HSE06+D3(BJ) predicts that TiMoSSe3 [#156] has a volume of the unit cell (6 atoms) of 114.4 Å³ and a volume per atom of 19.06 Å³.
DFT-LDA predicts that GaAlSb2 [#115] has a conventional cell volume of 113.3 Å³, a number of formula units Z of 1 and a volume per atom of 28.33 Å³.
PET-OMat-S (machine-learned potential) predicts that Sr3HfSn2S9 [#65] has a conventional cell volume of 759.9 Å³ and a number of atoms in the cell of 30.
r²SCAN predicts that LaNi2Si5 [#99] has a unit cell volume of 123.4 Å³, a number of atoms in the cell of 8 and a volume per atom of 15.42 Å³.
r²SCAN+rVV10 gives NaCl-type ScBi a unit cell volume (Z = 4) of 214.2 Å³.
r²SCAN gives half-Heusler TiPdSb a unit-cell volume (12 atoms) of 241.3 Å³ and a volume per atom of 20.11 Å³.
GGA-PBEsol gives YSc3InN5 [#44] a unit-cell volume of 241.6 Å³ and a number of formula units Z of 2.
r²SCAN+U predicts that CrTi23O48 [#1] has a unit-cell volume (Z = 1) of 857.5 Å³.
GGA-PBEsol predicts that Th2NSbO [#156] has a cell volume V of 104.8 Å³ and a number of formula units Z of 1.
r²SCAN predicts that Hf4TiN5 [R-3m] has a conventional cell volume (hexagonal axes) of 336.0 Å³ and a number of formula units Z of 3.
rVV10 predicts that HfSnPt2Se8 [#10] has a unit-cell volume of 292.5 Å³, a number of formula units Z of 1 and a volume per atom of 24.37 Å³.
GGA-PBE predicts that Cs2PtC2 [#164] has a unit cell volume (5 atoms) of 150.9 Å³.
PBE+D3 predicts that In4Se3S [#156] has a cell volume (8 atoms) of 230.6 Å³.
r²SCAN gives Cs3Bi2F9 [P321] a cell volume V (Z = 1) of 351.1 Å³ and a volume per atom of 25.08 Å³.
PW91 predicts that YAlN2 [#123] has a cell volume of 48.70 Å³ and a number of atoms in the cell of 4.
GGA-PBEsol predicts that UN [Fm-3m] has a volume of the conventional unit cell (Z = 4) of 111.4 Å³.